Formula	Space group	Method	Unit cell volume (Z = 2) [Å³]
Co₂Ir	No. 139	SCAN	70.06
C4Cl6Ge2O4Ru	P21/c	optB88-vdW	728.2